Calculated properties

Crystal	Space group	Theory	avg. distance from Nb to its 12 NNs [angstrom]
ordered Ta0.5Nb1.5Ni	Amm2	r2SCAN meta-GGA	2.845